Calculated properties

crystal  symmetry  system  measured  theory  result
NaCl-type thorium mononitride  -  -  density 11.91 g/cm³ (B1), cohesive energy 1426 kJ/mol (heats of formation)  r2SCAN+rVV10  density 11.93 g/cm³; cohesive energy 7.37 eV/atom; states at Fermi level 0.503 per eV per atom
RbGeCl3  P21/m  -  -  G0W0 from r2SCAN, before the exciton  theoretical band gap by G0W0, before the exciton 6.12 eV
orthorhombic MoGaB  Cmcm  -  -  a learned potential, Reuss's bound at 300 K, on a structure that the potential relaxed and DFT didn't  Reuss bulk modulus at 300 K by a learned potential 211 GPa
monoclinic TiTc2O6  C2/m  -  -  r²SCAN  density 6.05 g/cm³; cohesive energy 5.99 eV/atom
TaN  P63/mmc  -  -  PET-OMAD-S (machine-learned potential)  lowest optical phonon at the zone centre (negative if imaginary) 134.4 cm⁻¹
InS  Pnnm  -  formation enthalpy -138.1 kJ/mol (298.15 K)  HSE06  formation energy -0.62 eV/atom
rhombohedral Na2Cu2S2Br  R-3m  -  -  r2SCAN+rVV10  least plasma energy over polarisations 0.33 eV; share of sunlight that a flat surface absorbs 71 %; plasmonic quality −ε1/ε2 at 1064 nm 2.89; reflectance at 1064 nm 59 %; transmittance of daylight through a film 10 nm thick 89 %; contrast of the reflectance between polarisations at 1064 nm 77 points
trigonal Sc2Ge2Te5  P-3m1  -3% [1-100] uniaxial strain  -  rev-vdW-DF2  energy relative to the unstrained cell 5.595 meV/atom; uniaxial stress, positive in tension -2.074 GPa